PBEsol run on HfN₄Ti₃ (space group #221) finished: cell volume V = 79.79 Å³, number of atoms in the cell = 8